Calculated properties

When Pt5ZnP (P4/mmm) is calculated with r2SCAN meta-GGA, the mean force-constant self-term for Pt is 178 N/m, the mean force-constant self-term for Zn is 70 N/m and the mean force-constant self-term for P is 165 N/m.
We ran r2SCAN meta-GGA on G-phase Nb₆Ni₁₆Ge₇ and found that its rigidity modulus is 96.9 GPa, its Young's modulus is 253 GPa, its Poisson's ratio (μ) is 0.31, its ρ_calc is 9.09 g/cc, its hydrostatic bulk modulus is 218 GPa and its A^U is 0.00.
When triclinic AgV₂O₆ (P-1) is calculated with HSE06 hybrid DFT (remark: the magnetic order is undecided), the maximum atomic magnetic moment μ_max is 0.54 Bohr magnetons and the magnetisation μ0M is 0.09 T.
When trigonal K₃Tl(SeO₄)₂ (P-3m1) is calculated with r2SCAN meta-GGA, the VB1–VB2 splitting is 0.51 eV.
We ran r2SCAN meta-GGA on a (111)-oriented surface of orthorhombic Sr₄AlTaO₈ (Cmmm) (terminated by half a plane of O, with 2 Sr beneath, from the bulk band edges) and found that its E_vac − E_VBM is 4.20 eV.
When trigonal Sr₂CaSe₃ (P-3m1) is calculated with DFT (PBEsol), the C13 is 32.08 GPa, the C33 is 78.33 GPa, the C44 is 38.87 GPa, the ν_VRH is 0.235, the longitudinal sound velocity vl (polycrystalline) is 4.465 km s⁻¹ and the aggregate shear-wave velocity VS is 2.629 km s⁻¹.
We ran r2SCAN shifted to the HSE06 gap on monoclinic CeClF₃ (C2/m) and found that its computed onset–gap separation (E_onset − E_gap) is 0.13 eV, its optical absorption edge at 10 μm⁻¹ (direct transitions only) is 2.79 eV, its direct absorption coefficient at 589 nm is 0.00 per μm and its ideal solar cell efficiency for a 0.5 μm thick absorber with direct absorption only is 11.0 %.
When tetragonal Mn₇GaN₂ (P4/mmm) is calculated with r2SCAN meta-GGA, the magnitude of the N quadrupole coupling constant is 0.253 MHz and the highest nuclear quadrupole resonance frequency of nitrogen is 0.190 MHz.